Simulation summary

## TaMo2B6 (space group P6/mmm)
DFT-PBE results
cell volume (9 atoms): 80.64 Å³

## Mn₂CoNi (space group P4/mmm, #123)
DFT-r2SCAN results
volume of the conventional unit cell: 47.88 Å³
number of atoms in the cell: 4
volume per atom: 11.97 Å³

## Ba₆Sr₂MgCa₃ (space group Imm2, #44)
DFT-r2SCAN results
cell volume (24 atoms): 1264 Å³

## SnPt₃S₈ (space group P3̄m1, #164)
r2SCAN+D3(BJ) results
unit cell volume: 237.3 Å³
number of atoms in the cell: 12
volume per atom: 19.78 Å³

## W₅Ti₃ (space group P4̄m2, #115)
HISS results
unit cell volume: 127.8 Å³
number of formula units Z: 1
volume per atom: 15.97 Å³

## GeHf3O8 (space group C2)
PET-OMat-S (machine-learned potential) results
volume of the conventional unit cell: 669.9 Å³
number of formula units Z: 2

## Pt₂Al₃Si (space group P4/nmm, #129)
DFT-r2SCAN results
volume of the conventional unit cell (12 atoms): 201.1 Å³
volume per atom: 16.76 Å³

## Mg₃Pt₃Ge (space group R3̄m, #166)
optB86b-vdW results
cell volume V (hexagonal axes): 364.1 Å³
number of formula units Z: 3